{"formula": "AgScS2", "sg": "P3m1", "xc": "B3LYP", "unit cell volume (4 atoms) [Å³]": 88.00}
{"formula": "LiReO4", "sg": "I-4", "xc": "mBEEF", "remark": "doubtful", "unit cell volume (Z = 2) [Å³]": 293.4}